formula, space group, method, result
Cs₂PbCdBr₂Cl₄, P4/mmm, PBE, volume of the conventional unit cell 356.0 Å³; number of formula units Z 1
La4Ga2Si5Ge, C2, PBEsol, volume of the unit cell (24 atoms) 518.8 Å³; volume per atom 21.62 Å³
MgIn₂SiO₆, P-6m2, MACE-MPA-0+D3(BJ) (machine-learned potential), cell volume V (Z = 1) 115.8 Å³
Cu₃O₂(O₂), C2/c, r2SCAN+U+rVV10, cell volume 279.7 Å³; number of formula units Z 4